First-principles data

NbPd2Al (P4/mmm) by PBEsol -> cell volume (Z = 1) 59.47 Å³, volume per atom 14.87 Å³
boron(III) fluoride (P212121) by r2SCAN+D4 -> cell volume 201.0 Å³, number of formula units Z 4
Y2Rh2Sn (P4/mbm) by r²SCAN -> cell volume 209.6 Å³, number of formula units Z 2
CaRu3B2 (P6/mmm) by SevenNet-l3i5 (machine-learned potential) -> cell volume (Z = 1) 80.35 Å³
Sc2AlN3 (Immm) by PBEsol -> cell volume (12 atoms) 123.5 Å³, volume per atom 10.29 Å³
TiCr5 (C2/m) by HISS -> cell volume (12 atoms) 141.0 Å³
full-Heusler LuNi2Sn by r²SCAN -> cell volume 255.0 Å³, number of atoms in the cell 16
Ag2TiSe3 (C2/m) by r²SCAN -> cell volume (Z = 4) 534.2 Å³
Ni15PtAl4 (P4/mmm) by r²SCAN -> cell volume 223.2 Å³, number of formula units Z 1
CsKNaAu3Bi2 (R3m) by r2SCAN+SOC -> cell volume (hexagonal axes, 24 atoms) 748.5 Å³
IrSb (P63/mmc) by PET-MAD-S 1.6 (machine-learned potential) -> cell volume (Z = 2) 78.67 Å³
Ga3NAs2 (I-4m2) by PBE+D3(BJ) -> cell volume (Z = 2) 227.5 Å³, volume per atom 18.96 Å³
Hf2V2SiGe (I4mm) by r²SCAN -> cell volume 193.4 Å³, number of atoms in the cell 12
ThMn4Al8 (I4/mmm) by r²SCAN -> cell volume (Z = 2) 415.5 Å³
Zr2NbN3 (Immm) by PBEsol -> cell volume (12 atoms) 136.1 Å³
CsTi3O6 (C2/m) by PBEsol -> cell volume (40 atoms) 577.6 Å³